Simulation summary

HoTb2Ni4Ge4 [Immm, #71] by GGA-PBE → volume of the conventional unit cell 371.6 Å³, number of formula units Z 2
NbW2Mo2 [Fmmm, #69] by PET-MAD-S 1.6 (machine-learned potential) → volume of the unit cell 326.0 Å³, number of formula units Z 4
Sr2AlNbO6 [P4/mmm] by r²SCAN → unit cell volume (10 atoms) 120.5 Å³, volume per atom 12.05 Å³
Sn2NiF6 [P-3, #147] by r²SCAN → unit cell volume (9 atoms) 131.6 Å³